crystal	space group	theory	result
CaGd4ON4	I4/m, tetragonal	DFT-r2SCAN	unit cell volume 304.0 Å³; number of atoms in the cell 20
Al2CO	R3m, rhombohedral	DFT-PBEsol	unit cell volume (hexagonal axes, 12 atoms) 136.7 Å³
Hf-Rh-Pt-Zn compound HfRhPtZn	I-4m2, tetragonal	DFT-r2SCAN	unit cell volume (Z = 2) 124.3 Å³; volume per atom 15.54 Å³
strontium gold silicide SrAuSi3	I4mm, tetragonal	vdW-DF-cx	unit cell volume 192.1 Å³; number of formula units Z 2
vanadium aluminum boride V2AlB6	P6/mmm, hexagonal	DFT-r2SCAN	unit cell volume 72.00 Å³; number of atoms in the cell 9
Rb2GeS3	C2/m, monoclinic	DFT-r2SCAN	unit cell volume (24 atoms) 930.2 Å³
Au-Ag-Cu-In compound Au2AgCuIn2	P-4m2, tetragonal	DFT-PBEsol	unit cell volume (Z = 1) 122.9 Å³; volume per atom 20.48 Å³
Mg8S7Se	P3m1, trigonal	DFT (LDA)	unit cell volume 356.0 Å³; number of formula units Z 1
Bi4As3Se	Pm, monoclinic	r²SCAN+rVV10	unit cell volume (8 atoms) 221.7 Å³
ZrHfGeN	R3m, rhombohedral	DFT-PBEsol	unit cell volume (hexagonal axes) 183.7 Å³; number of formula units Z 3
Cd2SSe	P3m1, trigonal	DFT-PBE	unit cell volume 113.4 Å³; number of formula units Z 1
AgCuZnSnTe4	I-4, tetragonal	r²SCAN+rVV10	unit cell volume 477.1 Å³; number of formula units Z 2
lanthanum selenide La7Se10	Cc, monoclinic	DFT-r2SCAN	unit cell volume 3792 Å³; number of formula units Z 8
sodium palladium phosphide NaPdP	P213, cubic	DFT-r2SCAN	unit cell volume 244.0 Å³; number of atoms in the cell 12
SrCu2Se4	I41/a	DFT-r2SCAN	unit cell volume 685.0 Å³; number of atoms in the cell 28
barium lanthanum magnesium oxide BaLa2MgO5	I4/mcm, tetragonal	DFT-r2SCAN	unit cell volume 555.8 Å³; number of formula units Z 4; volume per atom 15.44 Å³
zinc indium gallium selenide ZnInGaSe4	I-4, tetragonal	MACE-MPA-0 (machine-learned potential)	unit cell volume (Z = 2) 377.3 Å³
Ba3Sc2O5Cl2	I4/mmm, tetragonal	DFT-r2SCAN	unit cell volume (Z = 2) 437.5 Å³
lanthanum gold iodide La2AuI2	R-3m, rhombohedral	r²SCAN+rVV10	unit cell volume (hexagonal axes) 549.6 Å³; number of atoms in the cell 15
SnSiO4	F-43m, cubic	DFT-PBE	unit cell volume 543.9 Å³; number of formula units Z 4; volume per atom 22.66 Å³
half-Heusler LuPtBi	-	LAK	unit cell volume 304.0 Å³; number of formula units Z 4
Sr4Sb2O	I4mm, tetragonal	DFT-r2SCAN	unit cell volume 431.7 Å³; number of atoms in the cell 14
orthorhombic ZnSnN2	Pna21, orthorhombic	HSEsol	unit cell volume 210.1 Å³; number of atoms in the cell 16; volume per atom 13.13 Å³
Nb	-	DFT (LDA)	unit cell volume 34.21 Å³; number of atoms in the cell 2